crystal, space group, functional, result
rhombohedral YZrN₂, #166, r2SCAN meta-GGA, unit cell volume (hexagonal axes) 157.8 Å³; number of atoms in the cell 12
monoclinic MgSiO₂(OH)₂, #14, r2SCAN+rVV10, cell volume V 112.5 Å³; number of atoms in the cell 16